crystal & symmetry & method & result \\
\hline
Sc2BC2 & I4/mmm, #139 & optB86b-vdW & unit cell volume 116.9 Å³; number of formula units Z 2 \\
Hf2SnTe3H6 & Cm, #8 & TM & unit cell volume (24 atoms) 343.4 Å³ \\
BeZrB & P-6m2, #187 & PET-MAD-S 1.6 (machine-learned potential) & unit cell volume (3 atoms) 35.43 Å³ \\
Lu2Se3 & P21/m & GGA-PBEsol & unit cell volume (Z = 2) 239.9 Å³ \\
BeH2P2O5 & I2_13, #199 & r2SCAN+rVV10 & unit cell volume (120 atoms) 3006 Å³; volume per atom 25.05 Å³ \\
SrSn5Te6 & C2/m, #12 & r²SCAN & unit cell volume (24 atoms) 803.0 Å³; volume per atom 33.46 Å³ \\
Sb2S3 & C2/m, #12 & PET-OMat-S+D3(BJ) (machine-learned potential) & unit cell volume 478.0 Å³; number of formula units Z 4 \\
Cs2ZrTe3O12 & R-3m, #166 & r²SCAN & unit cell volume (hexagonal axes) 834.3 Å³; number of formula units Z 3; volume per atom 15.45 Å³ \\
CrB-type YSi & - & GGA-PBE & unit cell volume 173.4 Å³; number of atoms in the cell 8; volume per atom 21.67 Å³ \\
Sr2Cd4AlInSi2 & C2 & PET-OMAD-S (machine-learned potential) & unit cell volume 462.6 Å³; number of formula units Z 2 \\
Fe2Ga & Pnma, #62 & r²SCAN & unit cell volume (12 atoms) 149.3 Å³ \\
HfPdNiAl & P63mc & r²SCAN & unit cell volume 123.9 Å³; number of formula units Z 2; volume per atom 15.49 Å³ \\